Calculated properties

At the rigid-ion Morse (force field) level, ordered Ge0.5Si0.5O2 (space group P21/c) shows a unit cell volume (12 atoms) of 106.5 Å³ and a volume per atom of 8.877 Å³.
At the DFT-r2SCAN level, Sn5GeSi3C (space group Cm) shows a unit cell volume (Z = 2) of 498.2 Å³.
At the DFT-HSE06 level, GaPtZrLi (space group F-43m) shows a unit cell volume of 249.9 Å³ and a number of atoms in the cell of 16.
At the PET-OMat-S (machine-learned potential) level, diamond cubic Si (space group Fd-3m) shows a unit cell volume (8 atoms) of 163.4 Å³.
At the PET-OMAD-S (machine-learned potential) level, TiTa2NbC4 (space group P4mm) shows a unit cell volume (Z = 1) of 85.83 Å³.
According to r2SCAN+D3(BJ), NbSI2 (space group C2) has a unit cell volume (16 atoms) of 503.5 Å³ and a volume per atom of 31.47 Å³.
At the PET-OMAD-S (machine-learned potential) level, Pt2TiZn (space group Fm-3m) shows a unit cell volume (16 atoms) of 234.9 Å³.
At the DFT-PBEsol level, TlScSe2 (space group R-3m) shows a unit cell volume (hexagonal axes) of 300.0 Å³ and a number of formula units Z of 3.
At the PET-OMat-S (machine-learned potential) level, Cr4TiC5 (space group R-3m) shows a unit cell volume (hexagonal axes, Z = 3) of 263.0 Å³.
According to DFT-HSE06, Cu4Ag4Pt5Ru (space group P1) has a unit cell volume of 208.0 Å³ and a number of atoms in the cell of 14.
According to DFT-PBE, beta-Ge3N4 (space group P63/m) has a unit cell volume of 176.8 Å³ and a number of atoms in the cell of 14.
According to DFT-r2SCAN, Sr2Pd4Ga3Al (space group P-4m2) has a unit cell volume of 199.5 Å³ and a number of formula units Z of 1.
At the PBE+D3 level, NaInO2 (space group R-3m) shows a unit cell volume (hexagonal axes) of 150.0 Å³, a number of atoms in the cell of 12 and a volume per atom of 12.50 Å³.
At the DFT-r2SCAN level, RuFeLaSi2 (space group I-4m2) shows a unit cell volume of 173.8 Å³, a number of atoms in the cell of 10 and a volume per atom of 17.38 Å³.
According to MACE-MPA-0 (machine-learned potential), Al4CdSb4Se (space group Cm) has a unit cell volume of 597.9 Å³ and a number of atoms in the cell of 20.
According to MACE-MPA-0 (machine-learned potential), AgSbAs2 (space group I-42d) has a unit cell volume of 446.4 Å³ and a number of formula units Z of 4.
According to r2SCAN+D3, Ba2B6O9(OH)4 (space group P21) has a unit cell volume (50 atoms) of 489.5 Å³.
At the PET-OMAD-S (machine-learned potential) level, CsCl-type lithium auride shows a unit cell volume of 28.60 Å³ and a number of formula units Z of 1.
According to DFT (LDA), Na3NbSe4 (space group I-43m) has a unit cell volume (Z = 2) of 380.2 Å³.
According to vdW-DF3-opt2, GeSi16Se15S16 (space group P1) has a unit cell volume (48 atoms) of 1170 Å³ and a volume per atom of 24.37 Å³.
At the PET-OMat-S (machine-learned potential) level, BaPtWO6 (space group P312) shows a unit cell volume of 144.3 Å³ and a number of atoms in the cell of 9.
At the r2SCAN+rVV10 level, Ca2CuGa3Al4 (space group P-4m2) shows a unit cell volume of 190.3 Å³ and a number of formula units Z of 1.
According to PBEsol+D3(BJ), CsZnP (space group P-6m2) has a unit cell volume (3 atoms) of 78.48 Å³ and a volume per atom of 26.16 Å³.
According to DFT-r2SCAN, CuNb2O6 (space group C2/m) has a unit cell volume of 217.4 Å³, a number of atoms in the cell of 18 and a volume per atom of 12.08 Å³.
At the r2SCAN+rVV10 level, PbGeAs2 (space group R3m) shows a unit cell volume (hexagonal axes, 12 atoms) of 363.3 Å³ and a volume per atom of 30.28 Å³.
According to MS2, ZnSnS (space group P3m1) has a unit cell volume of 60.63 Å³ and a number of atoms in the cell of 3.
At the r2SCAN+U level, Ti2CoCaO6 (space group P42/nmc) shows a unit cell volume (40 atoms) of 421.6 Å³.
According to DFT-r2SCAN, samarium orthophosphate (space group P6222) has a unit cell volume (18 atoms) of 269.8 Å³.
According to DFT-r2SCAN, Cu3Au-type Pt3Sc has a unit cell volume of 63.21 Å³, a number of formula units Z of 1 and a volume per atom of 15.80 Å³.
At the PET-MAD-S 1.6 (machine-learned potential) level, Au6Rb4Cs2Sb3As (space group Pm) shows a unit cell volume of 537.9 Å³ and a number of formula units Z of 1.
At the DFT-r2SCAN level, Ga3Pd5 (space group Pbam) shows a unit cell volume of 233.0 Å³ and a number of atoms in the cell of 16.
According to DFT-HSE06, Ge3P5 (space group Cm) has a unit cell volume of 825.3 Å³ and a number of atoms in the cell of 32.